Simulation summary

Crystal; Space group; Functional; Remark; Total spin moment per formula unit [μB]
Ag2AuCl4; Cmmm; r2SCAN+rVV10; -; 0.00
Li2Y3Mn2Te8; P-3m1; PBE; -; 9.0
Tl2CrCl4; Cmce; r2SCAN+rVV10; the magnetic order is undecided; 4.00
Nb6AuTe; Cmcm; r2SCAN; -; 0.00
FeCo4Pd5PtCu; Pm; HSE06; "doubtful: the cell isn't fully relaxed; another spin order may be lower"; 14.55
Ca2V2O7 (calcium pyrovanadate); P-1; r2SCAN; -; 0.00
HfCo5; Cmmm; HSEsol; doubtful: the run may have ended in a false, metastable or unconverged electronic or spin state; 7.20
Na6O(O2)2; R3m; r2SCAN; -; 0.00
ScHf6Zr3N12; P2/m; LDA; -; 0.00
FeCoPtNi; Pmmm; PBEsol; -; 5.65
Mg4HgO5; P2_1/m; r2SCAN+rVV10; -; 0.00
Ba3Fe2PbS9; P-3m1; r2SCAN-L; another spin order may be lower; 6.49
Cs4ZnAs2; R-3m; r2SCAN+rVV10; -; 0.00
NbRhP; Pnma; r2SCAN+rVV10; -; 0.00
LaScRu2O6; R3; LDA; another spin order may be lower; 1.95
Co3Al2Se6; R3; r2SCAN; another spin order may be lower; 9.00
V4TiSSe9; P3m1; rVV10; another spin order may be lower; 3.24
Ba2Sr2MnFeTaWO12; R3; r2SCAN; -; 0.00
Cr4OF11; C2; PBE+U; -; 11.01
Ti17Ir18Sn; P4/mmm; PBEsol; -; 0.00
MnNi; Pmma; PBEsol; -; 0.42
Hf2MnRu; Fm-3m; PBEsol; -; 0.39
Tl2PuO2Cl4; C2/m; r2SCAN+U; -; 2.00
Ag2GeTeS2; Imm2; r2SCAN; -; 0.00
Fe13Si2; C2/m; TASK; -; 32.88
Ba4YFe3O12; P-1; r2SCAN+U; -; 0.00
calcite-type aluminum orthoborate; -; r2SCAN; -; 0.00
Si2O3F2; P321; PBE; -; 0.00
B2 MgTl; -; PBEsol; -; 0.00
IrIn2; Fddd; r2SCAN; -; 0.00
LiSiON; P4_2/m; r2SCAN; -; 0.00
PbBiO2I (lead bismuth oxyiodide); I4mm; r2SCAN; -; 0.00